Simulation summary

When KRbCl in No. 129 is calculated with r2SCAN+rVV10, the magnetic moment per atom is 0.00 μB per atom.
We ran r2SCAN+rVV10 on A15 V3Au in Pm-3n and found that its density of states within about 0.2 eV of the Fermi energy is 1.599 states/eV per atom.
Measurements on Mg3Sb2 (P-3m1) find a band gap of 0.82 eV (0 K). When alpha-trimagnesium diantimonide is calculated with GLLB-SC, the calculated VBM–CBM gap is 0.93 eV.
We ran HSE on NaKF<sub>2</sub> in No. 141 and found that its magnetic moment per atom is 0.00 μB per atom.